Computed values

1. AgCu$_3$ (space group Pmmm, #47): r2SCAN meta-GGA lowest optical phonon frequency at Γ (imaginary shown as negative) 100.3 cm-1, average linear CTE at room temperature 16.20 10⁻⁶/K, mean Gruneisen parameter ⟨γ⟩ (300 K) 2.205, constant-pressure heat capacity at room temperature 99.08 J/(mol K), entropy at 298.15 K 142.80 J/(mol K)
2. YAgAu$_2$ (space group Fm$\bar{3}$m, #225): r2SCAN meta-GGA convex hull distance ΔE$_{hull}$ 55 meV atom⁻¹, atomisation energy per atom 4.09 eV/atom, total DOS at the Fermi energy 0.49 per eV per atom, bare electronic specific heat coefficient γ 4.60 mJ/(mol K²), mass density 12.13 g/cc, energy of formation including the spin-orbit interaction -0.635 eV/atom
3. La$_2$Pd$_4$Ge$_3$Sb (space group P$\bar{4}$m2, #115): r2SCAN meta-GGA convex hull distance ΔE$_{hull}$ 51 meV atom⁻¹, atomisation energy per atom 4.71 eV/atom, total DOS at the Fermi energy 0.58 per eV per atom, bare electronic specific heat coefficient γ 13.7 mJ/(mol K²), mass density 8.50 g/cc, energy of formation including the spin-orbit interaction -0.868 eV/atom
4. Sc$_3$TiZn$_4$ (space group P4/mmm, #123): r2SCAN meta-GGA convex hull distance ΔE$_{hull}$ 16 meV atom⁻¹, atomisation energy per atom 3.19 eV/atom, total DOS at the Fermi energy 0.60 per eV per atom, bare electronic specific heat coefficient γ 11.28 mJ/(mol K²), mass density 5.21 g/cc
5. Rh$_5$IrZn$_6$ (space group Cmmm, #65): r2SCAN meta-GGA convex hull distance ΔE$_{hull}$ 15 meV atom⁻¹, atomisation energy per atom 3.99 eV/atom, total DOS at the Fermi energy 0.53 per eV per atom, bare electronic specific heat coefficient γ 14.9 mJ/(mol K²), mass density 11.4 g/cc, energy of formation including the spin-orbit interaction -0.390 eV/atom
6. Am$_9$O$_{16}$ (space group P$\bar{1}$, #2): r2SCAN meta-GGA convex hull distance ΔE$_{hull}$ 0.0 meV atom⁻¹, atomisation energy per atom 5.83 eV/atom, total DOS at the Fermi energy 0.48 per eV per atom, bare electronic specific heat coefficient γ 28.0 mJ/(mol K²), mass density 11.19 g/cc, energy of formation including the spin-orbit interaction -3.292 eV/atom
7. BaAgGa$_2$Si (space group Imm2, #44): r2SCAN meta-GGA convex hull distance ΔE$_{hull}$ 45 meV atom⁻¹, atomisation energy per atom 3.42 eV/atom, total DOS at the Fermi energy 0.29 per eV per atom, bare electronic specific heat coefficient γ 3.40 mJ/(mol K²), mass density 6.22 g/cc
8. Ti2Mn5AlB2 (space group P4/mbm): r2SCAN meta-GGA convex hull distance ΔE$_{hull}$ 74 meV atom⁻¹, atomisation energy per atom 4.53 eV/atom, total DOS at the Fermi energy 0.52 per eV per atom, bare electronic specific heat coefficient γ 12.3 mJ/(mol K²), mass density 5.99 g/cc
9. V (space group Pm-3n): PBEsol+DMFT electronic heat capacity coefficient 2.914 mJ/(mol K²) [measured: V (bcc, Im-3m): Sommerfeld coefficient = 9.8 mJ/(mol K²)]
10. SrLaMg$_4$ (space group F$\bar{4}$3m, #216): r2SCAN meta-GGA convex hull distance ΔE$_{hull}$ 17 meV atom⁻¹, atomisation energy per atom 2.21 eV/atom, total DOS at the Fermi energy 0.60 per eV per atom, bare electronic specific heat coefficient γ 8.52 mJ/(mol K²), mass density 3.01 g/cc
11. elemental bismuth (Bi) (space group Cmmm, #65): r2SCAN+rVV10 convex hull distance ΔE$_{hull}$ 53 meV atom⁻¹, atomisation energy per atom 2.49 eV/atom, total DOS at the Fermi energy 0.49 per eV per atom, bare electronic specific heat coefficient γ 1.15 mJ/(mol K²), mass density 10.19 g/cc, energy of formation including the spin-orbit interaction 0.062 eV/atom [measured: Bi (R-3m): cohesive energy = 210 kJ/mol (atomization enthalpy at 0 K), Sommerfeld coefficient = 0.008 mJ/(mol K²); Bi (phase not stated): density = 9.8 g/cm³ (solid phase)]
12. Ba$_2$CaMnO$_6$ (space group C2/c, #15): r2SCAN+U convex hull distance ΔE$_{hull}$ 124 meV atom⁻¹, total DOS at the Fermi energy 0.33 per eV per atom, bare electronic specific heat coefficient γ 7.7 mJ/(mol K²), mass density 5.39 g/cc